Ti2W2CoPt3Si8 (C2/m), at 4 GPa by DFT-PBEsol => unit cell dimension a 9.463 angstrom, b 6.682 angstrom, unit-cell parameter c 8.418 angstrom, mass per unit volume 10.00 g/cm^3, ⟨d_NN⟩ 2.413 angstrom, smallest first-neighbour distance of platinum 2.434 angstrom
SrMoO3(HAsO4)·H2O (C2/c) by r2SCAN with spin–orbit coupling => spin-splitting energy ΔE (VB) 0.00 meV, linear spin-splitting coefficient for holes 0.00 eV Å, spin-splitting energy ΔE (CB) 0.00 meV, conduction-band spin-splitting coefficient α 0.00 eV Å
Al4BN4As (R3m) by vdW-DF3-opt2 => calculated bandgap energy 0.00 eV
Ba4SrSb3O12 (Im-3m) by DFT (r2SCAN) => optical absorption per unit volume of a small spherical particle in water between 400 and 700 nm 0.48 μm²/μm³, optical absorption per unit volume of a small spherical particle in water between 700 and 1350 nm 1.5 μm²/μm³